Crystal	Space group	Case	Method	Remark	Result
FePt4	I4/m	-	DFT-r2SCAN	-	size of the spin moment per iron atom with spin-orbit interaction included 3.45 μB; size of the spin moment per platinum atom with spin-orbit interaction included 0.31 μB; total spin moment (SOC included) 4.53 μB per formula unit
K2Ni(CO3)2·4H2O	P2_1/c	-	r2SCAN+U+rVV10	-	number of electrons in occupied 2p states per C atom 1.4; C 2p-band center vs. VBM (occupied states) -5.94 eV; number of electrons in occupied 2p states per O atom 4.9; O 2p-band center vs. VBM (occupied states) -3.75 eV
Ca2MnNi3As4	C222	point defect P(As) (site 1 of 3), 1 in every 12 substituted	optPBE-vdW	-	density of states within about 0.4 eV of the Fermi energy 0.515 states/eV per atom; spin polarization near the Fermi level 2.66 %; total spin moment ms of the cell 10.12 μB; max. atomic spin moment ms 3.155 μB
W4FeIr5	P4/mmm	-	DFT-r2SCAN	-	size of the spin moment per iron atom with spin-orbit interaction included 3.23 μB
Ca2MgRhO6	R-3	-	DFT-r2SCAN	not the ground state	cell parameter a 5.504 Å; length of lattice vector c 13.09 Å; density 4.401 g/cm3; mean nearest-neighbour (NN) spacing 2.011 Å; minimum distance from Ca to its nearest neighbors 2.330 Å; maximum distance from Ca to its first-shell neighbors 2.330 Å
Pd4Pt4Sb	I4/mmm	-	DFT-r2SCAN	-	reflectivity at 450 nm 62 %; reflectivity at 550 nm 67 %; reflectivity at 633 nm 68 %; reflectivity at 650 nm 68 %
Hf2O	P-3m1	-	BEEF-vdW	-	density of states within about 0.4 eV of the Fermi energy 0.256 states/eV per atom
Cu2NiSiO5	C2/m	-	r2SCAN+U	-	bulk modulus 117 GPa
La3Cu4P4O2	I4/mmm	(101)-oriented surface, 3.9 Å slab	DFT-HSE06	doubtful: it includes the strain energy of another functional's geometry	surface formation energy 0.96 J/m^2
Fd-3m C(100) on P2/c ZnWO4(110)	-	-	r2SCAN+rVV10 with HSE06 band edges	-	valence band offset of C with respect to ZnWO4 2.30 eV; conduction band offset of C with respect to ZnWO4 3.26 eV
bismuth copper selenium oxide	P4/nmm	electron transport	HSE06+SOC	-	Seebeck coefficient S at T = 600 K and doping concentration 1e+18 cm⁻³ -446 μV/K; Seebeck coefficient S at T = 600 K and doping concentration 1e+19 cm⁻³ -264 μV/K; Seebeck coefficient S at T = 600 K and doping concentration 1e+20 cm⁻³ -129 μV/K
AgSc5S8	F-43m	-	DFT-r2SCAN	-	average self-force constant of Ag 58 N/m; average self-force constant of Sc 139 N/m; average self-force constant of S 120 N/m
V3RuIr2	P4/mmm	-	DFT-r2SCAN	-	number of electrons in occupied 3d states per V atom 3.8; centre of gravity of the occupied V 3d states with respect to the Fermi energy -2.30 eV; number of electrons in occupied 4d states per Ru atom 7.3; centre of gravity of the occupied Ru 4d states with respect to the Fermi energy -3.03 eV; number of electrons in occupied 5d states per Ir atom 7.9; centre of gravity of the occupied Ir 5d states with respect to the Fermi energy -3.63 eV
Na2CaNbF8	I-4m2	-	DFT-r2SCAN	-	m* of holes parallel to the (001) plane 18 mₑ
copper(II) molybdate	P-1	-	r2SCAN+U	-	convex hull distance ΔE_hull 32 meV/atom; density 5.14 g/cm3
LuYO3	P3m1	-	an estimate of Ce³⁺'s light (r2SCAN+U ΔSCF and a learned potential's force constants, scaled to measurement)	-	estimated Eem (Ce³⁺, 5d→4f) 2.64 eV